According to r²SCAN+rVV10 with HSE06 band edges, Sb on Sn's site in BaZnSnS4 in Fdd2 (site 16b at 0.11 0.38 0.75, in the growth that favours it most) has a formation energy E_f of the defect with charge +1 for a Fermi level at the top of the valence band of -0.86 eV, a formation energy E_f of the defect with charge 0 for a Fermi level at the top of the valence band of 0.95 eV and a formation energy E_f of the defect with charge -1 for a Fermi level at the top of the valence band of 3.09 eV.

According to r²SCAN with HSE06 band edges, a missing Ba atom (v_Ba) in Ba2ZrTiO6 in Fm-3m (at the chemical potential limit most favorable to the defect) has a formation energy E_f of the defect with charge +2 for a Fermi level at the top of the valence band of 3.04 eV, a formation energy E_f of the defect with charge +1 for a Fermi level at the top of the valence band of 3.48 eV and a formation energy E_f of the defect with charge -2 for a Fermi level at the top of the valence band of 5.11 eV.

At the r²SCAN with HSE06 band edges level, F on O's site in AgPtO2 in P2/m (site 2n at 0.41 0.5 0.77, in equilibrium with the phases into which the crystal would decompose) shows a formation energy E_f of the defect with charge +1 for a Fermi level at the top of the valence band of 0.95 eV and a formation energy E_f of the defect with charge 0 for a Fermi level at the top of the valence band of 2.56 eV.

At the r²SCAN with HSE06 band edges level, a P-on-In antisite (P_In) in CuAu-ordered InGaP2 (at the chemical potential limit most favorable to the defect) shows a formation energy E_f of the defect with charge +2 for a Fermi level at the top of the valence band of -0.02 eV, a formation energy E_f of the defect with charge +1 for a Fermi level at the top of the valence band of 0.89 eV, a formation energy E_f of the defect with charge 0 for a Fermi level at the top of the valence band of 1.98 eV, a formation energy E_f of the defect with charge -1 for a Fermi level at the top of the valence band of 3.57 eV and a formation energy E_f of the defect with charge -2 for a Fermi level at the top of the valence band of 5.47 eV.

At the r²SCAN+rVV10 with HSE06 band edges level, F on Te's site in MgGeTe2 in R-3m (in the growth that favours it most) shows a formation energy E_f of the defect with charge +1 for a Fermi level at the top of the valence band of 1.12 eV and a formation energy E_f of the defect with charge 0 for a Fermi level at the top of the valence band of 1.75 eV.

According to r²SCAN with HSE06 band edges, K on Ba's site in BaZrO3 in I4/mcm (in the growth that favours it most) has a formation energy E_f of the defect with charge +1 for a Fermi level at the top of the valence band of 1.16 eV and a formation energy E_f of the defect with charge -1 for a Fermi level at the top of the valence band of 1.65 eV.

According to r²SCAN with HSE06 band edges, a Sn atom occupying an In lattice site (Sn_In) in Bi3InMo2O12 in C2/c (at the chemical potential limit most favorable to the defect) (remark: further charges may be stable) has a formation energy E_f of the defect with charge +1 for a Fermi level at the top of the valence band of -2.48 eV, a formation energy E_f of the defect with charge 0 for a Fermi level at the top of the valence band of 0.69 eV and a formation energy E_f of the defect with charge -1 for a Fermi level at the top of the valence band of 4.78 eV.

According to r²SCAN with HSE06 band edges, B vacancy in β-B2O3 in Cmc21 (in the growth that favours it most) has a formation energy E_f of the defect with charge +3 for a Fermi level at the top of the valence band of 3.96 eV, a formation energy E_f of the defect with charge +2 for a Fermi level at the top of the valence band of 3.56 eV, a formation energy E_f of the defect with charge +1 for a Fermi level at the top of the valence band of 4.45 eV, a formation energy E_f of the defect with charge 0 for a Fermi level at the top of the valence band of 6.00 eV, a formation energy E_f of the defect with charge -1 for a Fermi level at the top of the valence band of 8.10 eV and a formation energy E_f of the defect with charge -2 for a Fermi level at the top of the valence band of 10.70 eV.